When the Pd-Pt-Au compound PdPtAu₂ (R-3m) is calculated with DFT (r2SCAN), the volume of the conventional unit cell (hexagonal axes) is 194.8 Å³, the number of atoms in the cell is 12 and the volume per atom is 16.23 Å³.
When the tin boride SnB (R3m) is calculated with hybrid DFT (HSE06), the volume of the conventional unit cell (hexagonal axes) is 197.1 Å³ and the number of formula units Z is 6.
We ran DFT (r2SCAN) on the barium scandium selenide Ba₂ScSe₄ (I4/mmm) and found that its volume of the conventional unit cell (14 atoms) is 438.1 Å³.
When BAl₂N₃ (Imm2) is calculated with r2SCAN+D3(BJ)-ATM, the volume of the conventional unit cell is 105.3 Å³, the number of formula units Z is 2 and the volume per atom is 8.777 Å³.
We ran DFT (r2SCAN) on the Li-Sc-Ru compound LiSc₃Ru₂ (P4/mmm) and found that its volume of the conventional unit cell (6 atoms) is 112.6 Å³ and its volume per atom is 18.77 Å³.
When ZnSiF6 (R-3) is calculated with DFT (r2SCAN), the volume of the conventional unit cell (hexagonal axes, 24 atoms) is 265.0 Å³.
When the scandium nitride Sc₅N₄ (R-3m) is calculated with rVV10, the volume of the conventional unit cell (hexagonal axes) is 355.1 Å³ and the number of formula units Z is 3.
When CuGe₂Sb₃ (Imm2) is calculated with DFT (PBEsol), the volume of the conventional unit cell (Z = 2) is 328.6 Å³ and the volume per atom is 27.38 Å³.
We ran DFT (r2SCAN) on Nb12BeAl4SiC6 (P-6) and found that its volume of the conventional unit cell (24 atoms) is 342.0 Å³.
We ran r2SCAN+rVV10 on CsBr₂Cl₅ (P-1) and found that its volume of the conventional unit cell is 480.2 Å³ and its number of formula units Z is 2.
When Zn₅S₄Te (R3m) is calculated with DFT (PBE), the volume of the conventional unit cell (hexagonal axes, 30 atoms) is 674.4 Å³.
When Mg₂PCl (R3m) is calculated with PET-OMat-S+D3(BJ) (machine-learned potential), the volume of the conventional unit cell (hexagonal axes, 12 atoms) is 290.0 Å³ and the volume per atom is 24.16 Å³.
We ran r2SCAN+U on K3PuCl6 (R-3) and found that its volume of the conventional unit cell (hexagonal axes, 60 atoms) is 2107 Å³ and its volume per atom is 35.11 Å³.
We ran DFT-LDA on SiO2 (C2) and found that its volume of the conventional unit cell is 320.5 Å³, its number of atoms in the cell is 24 and its volume per atom is 13.35 Å³.
We ran DFT (PBE) on Cd₂AsCl (P3m1) and found that its volume of the conventional unit cell is 124.5 Å³, its number of atoms in the cell is 4 and its volume per atom is 31.12 Å³.
When Cs₂Na₃(CN₂)₂(N₃) (Cm) is calculated with DFT (r2SCAN), the volume of the conventional unit cell (Z = 2) is 490.8 Å³ and the volume per atom is 17.53 Å³.
We ran DFT (r2SCAN) on Ba₃Si₂As₄ (C2/c) and found that its volume of the conventional unit cell (Z = 4) is 1106 Å³.
When the Co-Pt-Fe compound CoPt₅Fe₂ (I4/mmm) is calculated with BEEF-vdW, the volume of the conventional unit cell (Z = 2) is 234.0 Å³ and the volume per atom is 14.62 Å³.
When the titanium cobalt silicide TiCoSi (P-62m) is calculated with MACE-MPA-0 (machine-learned potential), the volume of the conventional unit cell is 116.4 Å³, the number of formula units Z is 3 and the volume per atom is 12.94 Å³.
When the titanium niobium oxide Ti₂NbO₆ (C2) is calculated with DFT (r2SCAN), the volume of the conventional unit cell is 582.1 Å³ and the number of formula units Z is 6.
We ran r2SCAN+rVV10 on Sr3NdO4 (Pm-3m) and found that its volume of the conventional unit cell (8 atoms) is 131.8 Å³ and its volume per atom is 16.47 Å³.
We ran SevenNet-l3i5 (machine-learned potential) on Cd₃Te₂Se (Cm) and found that its volume of the conventional unit cell (Z = 4) is 823.1 Å³.
We ran DFT (r2SCAN) on Ca2Pt2Al (C2/c) and found that its volume of the conventional unit cell is 426.4 Å³, its number of formula units Z is 4 and its volume per atom is 21.32 Å³.
When Si2GeSn (P3m1) is calculated with DFT (r2SCAN), the volume of the conventional unit cell is 191.3 Å³ and the number of formula units Z is 2.